DFT results

Ca2 Cu3 O5 (Cmmm) by r²SCAN → thermal pressure slope ∂P_th/∂T along a at 300 K 4.3 MPa/K, temperature derivative of thermal pressure in the b direction at 300 K 4.0 MPa/K, compressive thermal stress along c per unit temperature rise in a fixed cell at 300 K 4.3 MPa/K